Calculated properties

compound, symmetry, functional, result
CsLi3Pt6, #189, DFT (PBE), unit-cell volume 201.7 Å³; number of formula units Z 1
Br4CuGa, #112, r2SCAN+rVV10, unit-cell volume 335.0 Å³; number of formula units Z 2; volume per atom 27.92 Å³
C4Si3W, #38, DFT (PBEsol), unit-cell volume (16 atoms) 177.3 Å³
C2N3Ti5, #71, PET-MAD-S 1.6 (machine-learned potential), unit-cell volume 196.5 Å³; number of atoms in the cell 20; volume per atom 9.824 Å³
Cl3FPb2, #9, hybrid DFT (HSE06), unit-cell volume 678.5 Å³; number of atoms in the cell 24
TiWSi, Pnma, DFT (r2SCAN), unit-cell volume (12 atoms) 182.0 Å³
AsNb4P3, #8, SOGGA, unit-cell volume 252.1 Å³; number of formula units Z 2
matlockite-type lead fluoroiodide, -, optB86b-vdW, unit-cell volume (6 atoms) 158.9 Å³; volume per atom 26.49 Å³